Calculated properties

- amorphous Si-P-Ti-B-O (cation ratio Si:P:Ti:B = 50:20:16:14): r2SCAN+rVV10 (remark: a learned potential made the glass) density 2.454 g/cm3, E 56.937 GPa, mean cationic coordination number ⟨CN⟩ 4.015, average bond length 1.622 Å, formation energy -2.812 eV atom⁻¹
- Ca1 F5 Ti1 in No. 15: r2SCAN+U+rVV10 density 2.93 g/cm3, energy relative to the most stable decomposition products 11 meV/atom